Calculated properties

DFT (r2SCAN) run on Ba₄LaRu₃O₁₂ in #12 finished: isochoric heat capacity (50 K) = 112 J/(mol K), isochoric heat capacity (100 K) = 220 J/(mol K), isochoric heat capacity (200 K) = 350 J/(mol K), isochoric heat capacity (298 K) = 412 J/(mol K), isochoric heat capacity (600 K) = 472 J/(mol K), isochoric heat capacity (1000 K) = 490 J/(mol K)
DFT-PBEsol run on CaPbTe₂ in #166 finished: lowest optical phonon at the zone centre (negative if imaginary) = 60.24 cm⁻¹, mean electronic relative permittivity = 11.04, mean linear thermal expansion coefficient at 300 K = 15.90 10⁻⁶/K, mean Grüneisen parameter at 300 K = 1.625, heat capacity at constant pressure at 300 K = 100.00 J/(mol K), entropy at 298.15 K = 189.84 J/(mol K)
r2SCAN+rVV10 run on Cs₃NaSc₂Cl₉ in #164 finished: energy above hull = 17 meV/atom, cohesive energy = 4.01 eV/atom, states at Fermi level = 0.24 per eV per atom, unenhanced Sommerfeld coefficient = 8.4 mJ/(mol K²), density = 3.30 g/cm³
DFT (r2SCAN) run on LaNbSi₃ in #194 finished: energy above hull = 7 meV/atom, cohesive energy = 5.55 eV/atom, states at Fermi level = 0.51 per eV per atom, unenhanced Sommerfeld coefficient = 6.00 mJ/(mol K²), density = 5.37 g/cm³